Simulation summary

Crystal & Symmetry & Method & Remark & Magnetic moment [μB per formula unit] \\
\hline
L12 Co3Pt & - & r2SCAN-L & - & 5.60 \\
Mg3Li4O & P-3m1 & DFT (r2SCAN) & - & 0.00 \\
MoRuScO6 & P2_1/c & DFT (r2SCAN) & the magnetic order is undecided & 1.00 \\
Au7K2Cs & Amm2 & DFT (r2SCAN) & - & 0.00 \\
Al2MgGe2N4 & P-3m1 & r2SCAN+rVV10 & - & 0.00 \\
AlFe3Nb2 & P6_3/mmc & hybrid DFT (HSE06) & other calculations of this phase find no net moment & 6.10 \\
Ir3Fe & Pm-3m & HSE03 & other calculations of this phase find no net moment & 4.08 \\
ReSc3O & Cmcm & DFT (r2SCAN) & the magnetic order is undecided & 0.2 \\